Computed values

When WO2(SeO3) (#9) is calculated with DFT (r2SCAN), the hole Fröhlich coupling constant is 4.25, the Eb (hole polaron) is 275 meV and the average LO phonon energy is 62 meV.
When BiTaO4 (P-1) is calculated with DFT (r2SCAN), the hole Fröhlich coupling constant is 3.11, the Eb (hole polaron) is 222 meV and the average LO phonon energy is 68 meV.
When CuScSeS (#12) is calculated with DFT (r2SCAN), the hole Fröhlich coupling constant is 0.585, the Eb (hole polaron) is 21 meV, the polaron-renormalized hole effective mass is 0.45 m_0 and the average LO phonon energy is 36 meV.
When La6Al2GeS14 (#143) is calculated with DFT (r2SCAN), the hole Fröhlich coupling constant is 1.85, the Eb (hole polaron) is 64 meV, the polaron-renormalized hole effective mass is 1.2 m_0 and the average LO phonon energy is 33 meV.